(10-11)-oriented NiTaSi surface [#166], film thickness 13.2 Å / DFT (PBEsol) / surface energy σ 2.46 J m⁻²